Simulation summary

- Zr3Ru2Ir [P4/mmm]: r2SCAN meta-GGA DOS(E<sub>F</sub>) (with SOC) 0.44 per eV per atom, E<sub>coh</sub> (SOC) 6.66 eV/atom
- hexagonal PtPdSc [P6<sub>3</sub>/mmc, hexagonal]: r2SCAN meta-GGA DOS(E<sub>F</sub>) (with SOC) 0.37 per eV per atom
- monoclinic Ti<sub>5</sub>Te<sub>6</sub>Se<sub>2</sub> [C2/m, monoclinic]: r²SCAN+rVV10 DOS(E<sub>F</sub>) (with SOC) 0.37 per eV per atom
- Sc6AsTe3Se2 [C2/m]: r2SCAN meta-GGA DOS(E<sub>F</sub>) (with SOC) 0.49 per eV per atom
- orthorhombic Am<sub>4</sub>YO<sub>9</sub> [Imm2, orthorhombic]: r2SCAN meta-GGA DOS(E<sub>F</sub>) (with SOC) 0.62 per eV per atom
- rhombohedral GaTa<sub>2</sub>C [R-3m, rhombohedral]: r2SCAN meta-GGA DOS(E<sub>F</sub>) (with SOC) 0.47 per eV per atom
- tetragonal Pt<sub>4</sub>Pd<sub>4</sub>Nb [I4/mmm, tetragonal]: r2SCAN meta-GGA DOS(E<sub>F</sub>) (with SOC) 0.95 per eV per atom
- SrSn2Bi2 [P21/m]: r²SCAN+rVV10 DOS(E<sub>F</sub>) (with SOC) 0.39 per eV per atom
- orthorhombic Ru<sub>3</sub>Co<sub>3</sub>Ta<sub>2</sub> [Pmmm, orthorhombic]: r2SCAN meta-GGA DOS(E<sub>F</sub>) (with SOC) 0.83 per eV per atom, E<sub>coh</sub> (SOC) 6.06 eV/atom
- tetragonal AuCoCa<sub>2</sub>N [P4/mmm, tetragonal]: r2SCAN meta-GGA DOS(E<sub>F</sub>) (with SOC) 0.42 per eV per atom
- hexagonal IrMg<sub>3</sub> [P6<sub>3</sub>/mmc, hexagonal]: r2SCAN meta-GGA DOS(E<sub>F</sub>) (with SOC) 0.36 per eV per atom, E<sub>coh</sub> (SOC) 3.20 eV/atom
- orthorhombic IrRh<sub>2</sub>Fe<sub>2</sub>Y<sub>2</sub>B<sub>4</sub> [Fmmm, orthorhombic]: r2SCAN meta-GGA DOS(E<sub>F</sub>) (with SOC) 0.36 per eV per atom, E<sub>coh</sub> (SOC) 5.97 eV/atom
- tetragonal Fe<sub>4</sub>Zr<sub>3</sub>Hf [P4/mmm, tetragonal]: r2SCAN meta-GGA DOS(E<sub>F</sub>) (with SOC) 0.41 per eV per atom, E<sub>coh</sub> (SOC) 5.21 eV/atom
- Sr6PdPt [Amm2]: r²SCAN+rVV10 DOS(E<sub>F</sub>) (with SOC) 0.44 per eV per atom
- orthorhombic Ni<sub>2</sub>Y<sub>6</sub>Sb [Immm, orthorhombic]: r2SCAN meta-GGA DOS(E<sub>F</sub>) (with SOC) 0.83 per eV per atom
- In2SnTe2 [C2/m]: r²SCAN+rVV10 DOS(E<sub>F</sub>) (with SOC) 0.019 per eV per atom
- tetragonal Au<sub>8</sub>Sb [I4/mmm, tetragonal]: r2SCAN meta-GGA DOS(E<sub>F</sub>) (with SOC) 0.30 per eV per atom
- LaIr4In6 [I-42m]: r2SCAN meta-GGA DOS(E<sub>F</sub>) (with SOC) 0.67 per eV per atom
- tetragonal Pd<sub>5</sub>HfGe [P4/mmm, tetragonal]: r2SCAN meta-GGA DOS(E<sub>F</sub>) (with SOC) 0.19 per eV per atom
- cubic BiAuZr<sub>6</sub> [Pm-3, cubic]: r2SCAN meta-GGA DOS(E<sub>F</sub>) (with SOC) 0.63 per eV per atom
- monoclinic Ti<sub>2</sub>Hf<sub>2</sub>N<sub>3</sub> [C2/m, monoclinic]: r2SCAN meta-GGA DOS(E<sub>F</sub>) (with SOC) 0.42 per eV per atom, E<sub>coh</sub> (SOC) 6.84 eV/atom
- PuBi2 [Cmcm]: r²SCAN+rVV10 DOS(E<sub>F</sub>) (with SOC) 1.13 per eV per atom
- tetragonal Al<sub>4</sub>CuPt<sub>3</sub>Y<sub>2</sub> [P-4m2, tetragonal]: r2SCAN meta-GGA DOS(E<sub>F</sub>) (with SOC) 0.58 per eV per atom, E<sub>coh</sub> (SOC) 5.21 eV/atom
- orthorhombic Sn<sub>7</sub>Co<sub>2</sub>Sc<sub>3</sub> [Cmmm, orthorhombic]: r2SCAN meta-GGA DOS(E<sub>F</sub>) (with SOC) 0.57 per eV per atom
- orthorhombic Sn<sub>2</sub>CoZr<sub>3</sub> [Pnma, orthorhombic]: r2SCAN meta-GGA DOS(E<sub>F</sub>) (with SOC) 0.57 per eV per atom
- tetragonal AuTi<sub>2</sub>ZrC [P4/mmm, tetragonal]: r2SCAN meta-GGA DOS(E<sub>F</sub>) (with SOC) 0.42 per eV per atom
- tetragonal Pt<sub>4</sub>RhBa<sub>2</sub>Sb<sub>3</sub> [P-4m2, tetragonal]: r2SCAN meta-GGA DOS(E<sub>F</sub>) (with SOC) 0.60 per eV per atom
- orthorhombic Ga<sub>5</sub>PtPdCa [Imm2, orthorhombic]: r2SCAN meta-GGA DOS(E<sub>F</sub>) (with SOC) 0.26 per eV per atom
- LiAcPu2N4 [Cmcm]: r2SCAN meta-GGA DOS(E<sub>F</sub>) (with SOC) 0.22 per eV per atom
- TiPd2Pt [Amm2]: r2SCAN meta-GGA DOS(E<sub>F</sub>) (with SOC) 0.27 per eV per atom
- tetragonal AuPd<sub>5</sub>Ge [P4/mmm, tetragonal]: r2SCAN meta-GGA DOS(E<sub>F</sub>) (with SOC) 0.37 per eV per atom
- trigonal Ga<sub>2</sub>Pt<sub>2</sub>MgSc [P-3m1, trigonal]: r2SCAN meta-GGA DOS(E<sub>F</sub>) (with SOC) 0.42 per eV per atom